Calculated properties

At the vdW-DF-cx level, orthorhombic platinum monogermanide shows a volume of the unit cell (Z = 4) of 133.2 Å³.

At the r²SCAN+rVV10 level, RbK2Rh9In3Sn8 [P-6m2] shows a conventional cell volume (Z = 1) of 559.4 Å³ and a volume per atom of 24.32 Å³.

At the SevenNet-0 (machine-learned potential) level, BaMgB2O5 [C2] shows a unit cell volume (18 atoms) of 247.0 Å³.

At the r²SCAN+SOC level, TaNb2N5 [Cmc2_1] shows a cell volume V (32 atoms) of 410.0 Å³ and a volume per atom of 12.81 Å³.

At the MACE-MPA-0 (machine-learned potential) level, Pd3Ni4 [Immm] shows a unit cell volume of 181.3 Å³ and a number of formula units Z of 2.

According to PET-OMat-S (machine-learned potential), HfVRuNi [P4mm] has a volume of the unit cell of 59.00 Å³ and a number of formula units Z of 1.

According to r²SCAN+SOC, Na3VS3Se [R3m] has a cell volume (hexagonal axes, 24 atoms) of 967.5 Å³ and a volume per atom of 40.31 Å³.

At the r2SCAN level, Ge2OsSi21O48 [P1] shows a volume of the unit cell of 921.6 Å³, a number of atoms in the cell of 72 and a volume per atom of 12.80 Å³.

According to r²SCAN+rVV10, silicon monotelluride (SiTe) [C2/m] has a cell volume V of 248.5 Å³ and a number of atoms in the cell of 8.

At the r²SCAN+rVV10 level, LiMoS2 [P-1] shows a volume of the unit cell (Z = 4) of 243.7 Å³.

According to HSE06, indium oxide (In2O3) [Ima2] has a unit-cell volume of 254.6 Å³ and a number of formula units Z of 4.

According to r2SCAN, Mn2Co3PtNi2 [Pmm2] has a unit-cell volume of 97.20 Å³, a number of formula units Z of 1 and a volume per atom of 12.15 Å³.

According to r²SCAN+rVV10, Ba11InSb2As7 [Iba2] has a conventional cell volume (Z = 4) of 2921 Å³.

At the revTPSS level, L12 CrPt3 shows a cell volume V (Z = 1) of 57.72 Å³.

According to r²SCAN+rVV10, BaCaGaSbO6 [R3] has a volume of the unit cell (hexagonal axes, Z = 3) of 368.7 Å³ and a volume per atom of 12.29 Å³.

At the r2SCAN level, Na2VSiO5 [P4/nmm] shows a unit cell volume (18 atoms) of 209.2 Å³.